Compound	Symmetry	Case	Functional	Average strain perpendicular to the loading direction [%]
Ge5Si3	R3m	+2.4% uniaxial strain along [11-20]	HSE06 hybrid DFT	-0.447
ZrAuAl	No. 194	under uniaxial strain of -3% in the [11$\bar{2}$0] direction	r2SCAN meta-GGA	1.140
PdPt$_{2}$Sb$_{2}$	No. 166	under uniaxial strain of -1% in the [1$\bar{1}$00] direction	r2SCAN meta-GGA	0.422
LuZnPO	No. 166	under uniaxial strain of -1.2% in the [0001] direction	HSE06 hybrid DFT	0.244